Calculated properties

r2SCAN+rVV10 gives Rh2O3(II)-type In2O3 a net moment per formula unit of 0.00 μB.
r2SCAN+rVV10 predicts that K5As2O4(N3)3 in P1 has a net moment per formula unit of 0.00 μB.
r2SCAN predicts that SrV4O9 in P4/n has a net moment per formula unit of 0.00 μB.
r2SCAN+U+rVV10 predicts that vivianite-type Ni3(PO4)2·8H2O has a net moment per formula unit of 0.00 μB.
r2SCAN gives Ba2TiO4 in I4/mmm a net moment per formula unit of 0.00 μB.
PBEsol predicts that FePt2Ni in P2/m (remark: another spin order may be lower) has a net moment per formula unit of 4.27 μB.
r2SCAN gives Cs4WS5 in P21 a net moment per formula unit of 0.00 μB.
revPBE predicts that MnFeCoNi5 in Pmm2 (remark: another spin order may be lower) has a net moment per formula unit of 10.53 μB.
r2SCAN gives SrV2O5 in Pmmn a net moment per formula unit of 0.00 μB.
r2SCAN+rVV10 gives CaSnTe2 in C2/c a net moment per formula unit of 0.00 μB.
r2SCAN predicts that spinel MgAl2S4 has a net moment per formula unit of 0.00 μB.
r2SCAN predicts that Mg2Fe(CN)6 in P-31m has a net moment per formula unit of 0.00 μB.
MS0 predicts that V3Se2Te4 in P3m1 (remark: other calculations of this phase find no net moment) has a net moment per formula unit of 3.05 μB.
r2SCAN predicts that TaCo2Al5 in I4/mmm has a net moment per formula unit of 0.00 μB.
r2SCAN+rVV10 predicts that K2CuTaSe4 in Fddd has a net moment per formula unit of 0.00 μB.
r2SCAN+rVV10 gives Ba4PdHg3 in Im-3m a net moment per formula unit of 0.00 μB.
r2SCAN gives VO2(OH) in Cc a net moment per formula unit of 0.00 μB.
r2SCAN+U+rVV10 gives VOCl in Pmmn a net moment per formula unit of 0.00 μB.
r2SCAN+rVV10 predicts that LaZnIn3 in I4mm has a net moment per formula unit of 0.00 μB.
r2SCAN predicts that Li6TlSi in P4/mmm has a net moment per formula unit of 0.00 μB.
r2SCAN+rVV10 predicts that La32RuBi15Sb15Te in Pm-3m has a net moment per formula unit of 0.00 μB.
r2SCAN gives ScZr2N3 in P-3m1 a net moment per formula unit of 0.00 μB.
HSEsol predicts that Mg26SiSe27 in F-43m has a net moment per formula unit of 0.00 μB.
r2SCAN+rVV10 gives NaLiIn2Te4 in R-3m a net moment per formula unit of 0.00 μB.
r2SCAN gives TiBr2 in Fm-3m (remark: another spin order may be lower) a net moment per formula unit of 2.00 μB.
r2SCAN gives Cs2VO2(AsO4) in Pmc2_1 a net moment per formula unit of 0.00 μB.
PBEsol predicts that Ge9As2Te9 in Cm has a net moment per formula unit of 0.00 μB.
PBEsol+SOC gives Na3VH6 in R-3 (remark: another spin order may be lower) a net moment per formula unit of 2.0 μB.
PBE predicts that ReO2 in Pa-3 has a net moment per formula unit of 0.00 μB.
r2SCAN+rVV10 predicts that TiGe2O6 in P4_2/mnm has a net moment per formula unit of 0.00 μB.
r2SCAN gives NiPtBi2 in Pmma a net moment per formula unit of 0.00 μB.
PBEsol gives Sc2CF in I4_1/amd a net moment per formula unit of 0.00 μB.